Calculated properties

Zn₃Be₂S₃Te₂ (space group R3m) by r2SCAN -> unit cell volume (hexagonal axes) 625.4 Å³, number of formula units Z 3, volume per atom 20.85 Å³